DFT results

[DFT-LDA] AgInZnZr (P4mm, #99): density of electronic states g(E) within roughly 0.2 eV on either side of the Fermi level = 0.457 states/eV per atom, average electron speed at the Fermi level = 5.333 10⁵ m/s
[r2SCAN+D3(BJ)] BeCu3S4 (P-43m, #215): density of electronic states g(E) within roughly 0.2 eV on either side of the Fermi level = 0.522 states/eV per atom
[r2SCAN + spin-orbit coupling] B4MgMn (Cmmm, #65): orbital magnetic moment of manganese with spins along the b axis = -0.006 μ_B
[r²SCAN] Lu2Mn12P7 (P-6): DOS at the Fermi level = 0.55 per eV per atom